Simulation summary

orthorhombic K2TeOF4 in Cmcm, orthorhombic by r2SCAN+rVV10 → volume of the conventional unit cell 537.6 Å³, number of formula units Z 4
orthorhombic ordered RhMo0.5W0.5O5 in Pmm2, orthorhombic by MACE-MPA-0 (machine-learned potential) → volume of the unit cell (14 atoms) 167.9 Å³, volume per atom 11.99 Å³
hexagonal HfNbC2 in P-6m2, hexagonal by MACE-MPA-0 (machine-learned potential) → cell volume V (Z = 1) 49.40 Å³
rock-salt SnS in Fm-3m by DFT (LDA) → unit cell volume (Z = 4) 184.9 Å³